1. PtNi3Ca2Sb4 (P-4m2): r2SCAN interband ε2 at 0.5 eV 63, interband ε2 at 0.75 eV 44, interband ε2 at 1 eV 28, interband ε2 at 1.25 eV 22, interband ε2 at 1.5 eV 14, interband ε2 at 2 eV 9.2
2. Zn3FeCr8Se16 (R3m): r2SCAN effective density of states in the valence band at 300 K 8.4e+19 cm⁻³, energy offset ΔE to the next same-spin valence band 0.48 eV, energy distance to the opposite-spin VBM 0.41 eV
3. CaAs2O6 (P-31m), O vacancy defect (v_O): r²SCAN with HSE06 band edges (remark: further charges may be stable) full width at half maximum of the emission band at 300 K for hole capture at charge 0 0.76 eV
4. Sn8AuAgIr2 (I4/mmm), +4.5% shear strain between [001] and [100]: r²SCAN+SOC near-Fermi-level density of states (DOS, window half-width ≈ 0.4 eV) 0.393 states/eV per atom, strain energy 3.254 meV per atom, shear component of the stress tensor 1.004 GPa
5. Zr2AsTe2 (R-3m): LDA ΔHf -1.06 eV atom⁻¹
6. Sb4TeSe3Cl4 (P3m1): PET-OMAD-S+D3(BJ) (machine-learned potential) lowest zone-center optical phonon frequency (negative if imaginary) 56.25 cm^-1
7. Ga2TeSeS (Cc): r²SCAN+rVV10 hole mass 13° off [10−1] 0.48 mₑ, hole mass 15° off [101] 2.2 mₑ, hole effective mass along b 4.9 mₑ
8. Fr3MoF7 (P4/mbm): r²SCAN+U average atomic basin volume of francium from Bader analysis 39.6 Å3, average atomic basin volume of molybdenum from Bader analysis 10.3 Å3, average atomic basin volume of fluorine from Bader analysis 16.4 Å3